Calculated properties

BaLaGaS4 in P21/m was studied in r2SCAN+rVV10 shifted to the HSE06 gap, where its computed absorption threshold measured from the band-gap energy equals 1.06 eV, its direct absorption onset at α = 10 μm⁻¹ equals 3.96 eV, its direct absorption coefficient at 589 nm equals 0.00 per μm and its ideal PCE at 0.5 μm absorber thickness (direct transitions only) equals 1.3 %.
Within r2SCAN+U shifted to the HSE06 gap, CsFeO4 (cesium iron oxide) in No. 62 is found to have a computed absorption threshold measured from the band-gap energy of 0.02 eV, a direct absorption onset at α = 10 μm⁻¹ of 1.81 eV, a direct absorption coefficient at 589 nm of 13 per μm and an ideal PCE at 0.5 μm absorber thickness (direct transitions only) of 18.2 %.
Sr2LaMoO6 (strontium lanthanum molybdenum oxide) in No. 12 was studied in r2SCAN+U shifted to the HSE06 gap, where its computed absorption threshold measured from the band-gap energy equals 1.63 eV, its direct absorption onset at α = 10 μm⁻¹ equals 3.29 eV, its direct absorption coefficient at 589 nm equals 0.62 per μm and its ideal PCE at 0.5 μm absorber thickness (direct transitions only) equals 7.7 %.
BaPr2MnS5 (barium praseodymium manganese sulfide) in No. 140 was studied in r2SCAN shifted to the HSE06 gap (remark: 4f levels left out), where its computed absorption threshold measured from the band-gap energy equals 0.32 eV, its direct absorption onset at α = 10 μm⁻¹ equals 3.20 eV, its direct absorption coefficient at 589 nm equals 0.00 per μm and its ideal PCE at 0.5 μm absorber thickness (direct transitions only) equals 14.0 %.
Within r2SCAN+U shifted to the HSE06 gap, NiSnTeO6 in P-31c is found to have a computed absorption threshold measured from the band-gap energy of 0.65 eV, a direct absorption onset at α = 10 μm⁻¹ of 4.38 eV, a direct absorption coefficient at 589 nm of 0.00 per μm and an ideal PCE at 0.5 μm absorber thickness (direct transitions only) of 5.5 %.
PbLuCuS3 (lead lutetium copper sulfide) in No. 63 was studied in r2SCAN shifted to the HSE06 gap + spin-orbit coupling, where its computed absorption threshold measured from the band-gap energy equals 0.40 eV, its direct absorption onset at α = 10 μm⁻¹ equals 2.63 eV, its direct absorption coefficient at 589 nm equals 0.00 per μm and its ideal PCE at 0.5 μm absorber thickness (direct transitions only) equals 11.5 %.
Ag3PS3 in No. 14 was studied in r2SCAN shifted to the HSE06 gap, where its computed absorption threshold measured from the band-gap energy equals 0.33 eV, its direct absorption onset at α = 10 μm⁻¹ equals 2.84 eV, its direct absorption coefficient at 589 nm equals 0.00 per μm and its ideal PCE at 0.5 μm absorber thickness (direct transitions only) equals 10.3 %.
Within r2SCAN shifted to the HSE06 gap, AgMgPt2O6 (silver magnesium platinum oxide) in No. 65 is found to have a computed absorption threshold measured from the band-gap energy of 0.12 eV, a direct absorption onset at α = 10 μm⁻¹ of 1.93 eV, a direct absorption coefficient at 589 nm of 1.1 per μm and an ideal PCE at 0.5 μm absorber thickness (direct transitions only) of 20.8 %.
La2NiIrO6 (lanthanum nickel iridium oxide) in No. 2 was studied in r2SCAN+U shifted to the HSE06 gap, where its computed absorption threshold measured from the band-gap energy equals 0.14 eV, its direct absorption onset at α = 10 μm⁻¹ equals 1.79 eV, its direct absorption coefficient at 589 nm equals 7.2 per μm and its ideal PCE at 0.5 μm absorber thickness (direct transitions only) equals 23.1 %.
BiCo3O8 (bismuth cobalt oxide) in No. 4 was studied in r2SCAN+U shifted to the HSE06 gap, where its computed absorption threshold measured from the band-gap energy equals 0.05 eV, its direct absorption onset at α = 10 μm⁻¹ equals 2.73 eV, its direct absorption coefficient at 589 nm equals 0.83 per μm and its ideal PCE at 0.5 μm absorber thickness (direct transitions only) equals 18.7 %.
Within r2SCAN shifted to the HSE06 gap, SrS3 (strontium trisulfide) in No. 113 is found to have a computed absorption threshold measured from the band-gap energy of 0.24 eV, a direct absorption onset at α = 10 μm⁻¹ of 3.82 eV, a direct absorption coefficient at 589 nm of 0.00 per μm and an ideal PCE at 0.5 μm absorber thickness (direct transitions only) of 7.3 %.
Cs2Bi2PaTe6 in C2/m was studied in r2SCAN+rVV10 shifted to the HSE06 gap, where its computed absorption threshold measured from the band-gap energy equals 1.16 eV, its direct absorption onset at α = 10 μm⁻¹ equals 3.61 eV, its direct absorption coefficient at 589 nm equals 0.00 per μm and its ideal PCE at 0.5 μm absorber thickness (direct transitions only) equals 4.8 %.